[r²SCAN] Cu4 Hg1 O5 (I4/m): D(E) averaged from about 0.2 eV below to about 0.2 eV above EF = 0.629 states/eV per atom